DFT-PBEsol run on orthorhombic AuGa3Ag12 (Fmm2) finished: cell volume (Z = 4) = 1053 Å³
DFT-r2SCAN run on monoclinic PmNd2Li3Se6 (C2/m) finished: cell volume (24 atoms) = 596.2 Å³
DFT-r2SCAN run on Na2PdSe2 (Immm) finished: cell volume = 222.8 Å³, number of atoms in the cell = 10, volume per atom = 22.28 Å³
MACE-MPA-0 (machine-learned potential) run on monoclinic Ta2YLaO8 (P2) finished: cell volume = 161.2 Å³, number of atoms in the cell = 12, volume per atom = 13.44 Å³
PET-MAD-S 1.6 (machine-learned potential) run on Hf4CN2 (I-4m2) finished: cell volume (Z = 2) = 189.2 Å³, volume per atom = 13.51 Å³
DFT-r2SCAN run on rhombohedral Ag2HCl (R-3m) finished: cell volume (hexagonal axes) = 184.4 Å³, number of formula units Z = 3
DFT-PBEsol run on Ti2CN (P4/mmm) finished: cell volume (Z = 1) = 38.28 Å³
r2SCAN+rVV10 run on Ag2TaSbO6 (Pbca) finished: cell volume (80 atoms) = 1014 Å³
MACE-MPA-0 (machine-learned potential) run on ScIrSi3 (I4mm) finished: cell volume (10 atoms) = 162.3 Å³
TM run on tetragonal SnScLa2N (P4/mmm) finished: cell volume = 117.9 Å³, number of atoms in the cell = 5, volume per atom = 23.57 Å³
SevenNet-0 (machine-learned potential) run on cubic TaPb2AlO6 (Fm-3m) finished: cell volume = 496.6 Å³, number of formula units Z = 4
r2SCAN+rVV10 run on orthorhombic MgCaSrP2 (Cmc2_1) finished: cell volume (Z = 4) = 491.6 Å³